When Sr<sub>5</sub>Pa<sub>3</sub>O<sub>12</sub> (strontium protactinium oxide) (P-62m, #189) is calculated with DFT-r2SCAN, the net moment is 0.05 μB/atom.